First-principles data

Ca3PN in Pm-3m; r2SCAN; electron density of states mass 0.67 m_e; effective density of conduction states at 300 K 1.4e+19 per cm³; distance to the next conduction band 0.00 eV; hole mass 0.45 m_e; hole density of states mass 0.85 m_e; effective density of valence states at 300 K 2e+19 per cm³